DFT results

Sc2MgO4 (space group No. 160) by DFT-LDA => volume of the conventional unit cell (hexagonal axes, 21 atoms) 247.2 Å³
NaCr2S4 (space group No. 10) by DFT (PBEsol) => volume of the conventional unit cell (7 atoms) 134.5 Å³, volume per atom 19.21 Å³
CoNi2Sb8 (space group No. 2) by DFT (r2SCAN) => volume of the conventional unit cell 245.6 Å³, number of formula units Z 1
Zr2PdNiCu2In2 (space group No. 115) by revTPSS => volume of the conventional unit cell (8 atoms) 129.2 Å³
CsCl-type thallium chloride by PBE+D3 (remark: D3 may have made this false) => volume of the conventional unit cell (2 atoms) 60.12 Å³, volume per atom 30.06 Å³
antimony pentasulfide (space group No. 43) by BLYP => volume of the conventional unit cell 2313 Å³, number of atoms in the cell 56
rhombohedral bismuth (space group No. 166) by DFT (PBE) => volume of the conventional unit cell (hexagonal axes, 6 atoms) 221.5 Å³
MgZn2O3 (space group No. 8) by rigid-ion Morse (force field) => volume of the conventional unit cell (Z = 4) 282.6 Å³